Q: What does r²SCAN+rVV10 give for monoclinic Li2Pd(OH)6·2H2O [P2_1/c]?
A: The electron effective mass m* along a direction tilted 11° from the reciprocal axis a* is 2.5 m0, the electron mass 11° off the c-axis is 3.4 m0 and the me* along b is 4.2 m0.

Q: What does r²SCAN+rVV10 give for orthorhombic NaLiCaCl4 [Imma]?
A: The me* along b is 0.70 m0, the effective electron mass in the a direction is 1.6 m0 and the effective electron mass in the c direction is 14 m0.

Q: What does r2SCAN meta-GGA give for tetragonal Cu2InBSe4 [I-4]?
A: The effective mass of conduction electrons within the a–b plane is 0.12 m0 and the effective electron mass in the c direction is 0.15 m0.

Task: estimate the r2SCAN meta-GGA result for Ca2Y3Si3O13 [P63/m].
Answer: effective mass of conduction electrons within the a–b plane 16 m0 and effective electron mass in the c direction 3.1 m0

Q: What does r2SCAN meta-GGA give for MgCdPu2O8 [Cmmm]?
A: The effective electron mass in the c direction is 1.7 m0.

Task: estimate the r²SCAN+rVV10 result for C14H12N2O3 [P-1].
Answer: electron mass 10° off the c-axis 2.0 m0, effective electron mass at 23° to the a direction 7.3 m0 and effective electron mass at 17° to the b* axis 14 m0

Q: What does r2SCAN meta-GGA give for RbPbVO4 [P21/m]?
A: The effective electron mass in the a direction is 3.1 m0, the me* along b is 3.7 m0 and the electron effective mass perpendicular to the ab plane is 39 m0.

Q: What does r2SCAN meta-GGA give for rhombohedral BaTiO3 [R3m]?
A: The effective mass of conduction electrons within the a–b plane is 1.9 m0 and the effective electron mass in the c direction is 1.5 m0.
In the lab, BaTiO3 (P4mm) shows an electron mass of 6.5 m_e. In the lab, BaTiO3 (phase not stated) shows an electron mass of 10 m_e (smallest effective mass, slightly oxygen-deficient).

Task: estimate the r²SCAN+rVV10 result for triclinic C7H7N3O2S [P-1].
Answer: electron mass 26° off the ab-plane normal 3.9 m0, effective electron mass at 6° to the a direction 4.0 m0 and effective electron mass at 13° to the b* axis 9.2 m0

Task: estimate the r²SCAN+rVV10 result for RbNaS [P4/nmm].
Answer: effective mass of conduction electrons within the a–b plane 0.31 m0 and effective electron mass in the c direction 0.30 m0

Task: estimate the r²SCAN+U result for monoclinic NiAl2O4 [Cm].
Answer: me* along b 6.3 m0

Q: What does r2SCAN meta-GGA give for ZrMo2O8 [C2/c]?
A: The electron mass 14° off the c-axis is 1.2 m0, the electron effective mass m* along a direction tilted 14° from the reciprocal axis a* is 2.7 m0 and the me* along b is 2.9 m0.

Q: What does r²SCAN+rVV10 give for C21H28N2O6 [P1]?
A: The effective electron mass at 8° to the a direction is 18 m0 and the electron mass 18° off the c-axis is 48 m0.

Q: What does r2SCAN meta-GGA give for monoclinic AuAsP2O8 [C2/m]?
A: The me* along b is 0.52 m0, the effective mass of electrons in the [101] direction is 0.71 m0 and the electron effective mass me* at 4° to [10−1] is 4.1 m0.

Q: What does r²SCAN+rVV10 give for rhombohedral Li2TlSbBr6 [R-3]?
A: The effective mass of conduction electrons within the a–b plane is 0.87 m0 and the effective electron mass in the c direction is 0.66 m0.

Task: estimate the r2SCAN meta-GGA result for CsPO2Cl2 [Pnma].
Answer: effective electron mass in the a direction 0.77 m0, effective electron mass in the c direction 0.92 m0 and me* along b 1.4 m0

Q: What does r2SCAN meta-GGA give for rhombohedral Cd2ScSbO6 [R3]?
A: The effective mass of conduction electrons within the a–b plane is 0.31 m0 and the effective electron mass in the c direction is 0.34 m0.

Task: estimate the r²SCAN+rVV10 result for orthorhombic FrCuNpTe3 [Cmcm].
Answer: effective electron mass in the c direction 1.4 m0

Q: What does r²SCAN+rVV10 give for monoclinic MnS2 [C2/m]?
A: The me* along b is 0.55 m0, the electron mass 15° off the c-axis is 1.5 m0 and the electron effective mass m* along a direction tilted 15° from the reciprocal axis a* is 7.0 m0.

Task: estimate the r2SCAN meta-GGA result for CaBi2PdO6 [R3].
Answer: effective mass of conduction electrons within the a–b plane 1.1 m0 and effective electron mass in the c direction 1.3 m0

Task: estimate the r²SCAN+U+rVV10 result for β-TiCl3 [P6_3/mcm].
Answer: effective mass of conduction electrons within the a–b plane 18 m0 and effective electron mass in the c direction 4.4 m0

Q: What does r²SCAN+rVV10 give for triclinic C13H16AgBrN2 [P-1]?
A: The electron effective mass me* at 15° to [1−10] is 5.3 m0, the electron effective mass me* at 13° to [10−1] is 12 m0 and the electron effective mass me* at 14° to [111] is 17 m0.

Task: estimate the r2SCAN meta-GGA result for Tl2TiF6 [P-3m1].
Answer: effective mass of conduction electrons within the a–b plane 14 m0 and effective electron mass in the c direction 42 m0

Task: estimate the r²SCAN+rVV10 result for orthorhombic RaBrCl [Pnma].
Answer: me* along b 0.55 m0, effective electron mass in the a direction 0.60 m0 and effective electron mass in the c direction 0.61 m0

Q: What does r²SCAN+rVV10 give for ZnIn2Te2Se2 [C2]?
A: The effective electron mass at 7° to the a direction is 0.13 m0, the electron mass 7° off the ab-plane normal is 0.17 m0 and the me* along b is 0.18 m0.

Q: What does r²SCAN+rVV10 give for RhH2Cl6 [C2/c]?
A: The effective electron mass at 4° to the a direction is 11 m0, the me* along b is 17 m0 and the electron mass 4° off the ab-plane normal is 27 m0.

Q: What does r²SCAN+rVV10 give for tetragonal Rb2Mg2InBr7 [I4/mmm]?
A: The effective mass of conduction electrons within the a–b plane is 0.37 m0 and the effective electron mass in the c direction is 1.6 m0.

Task: estimate the r²SCAN+U result for orthorhombic Na2FeCl4 [Pbam].
Answer: effective electron mass in the c direction 26 m0

Task: estimate the r²SCAN+rVV10 result for RbLiReBr6 [P-31c].
Answer: effective mass of conduction electrons within the a–b plane 6.8 m0 and effective electron mass in the c direction 21 m0

Q: What does r²SCAN+rVV10 give for monoclinic Cs2ReO2S2 [C2/c]?
A: The electron effective mass me* at 3° to [10−1] is 9.1 m0, the me* along b is 11 m0 and the electron effective mass me* at 10° to [101] is 45 m0.

Q: What does r2SCAN meta-GGA give for monoclinic RbTl2F8 [C2/m]?
A: The electron mass 2° off the c-axis is 0.93 m0, the electron effective mass m* along a direction tilted 2° from the reciprocal axis a* is 11 m0 and the me* along b is 12 m0.

Q: What does r²SCAN+rVV10 give for TlPdBr3 [C2/c]?
A: The electron effective mass me* at 12° to [10−1] is 0.36 m0, the me* along b is 0.70 m0 and the electron effective mass me* at 12° to [101] is 1.6 m0.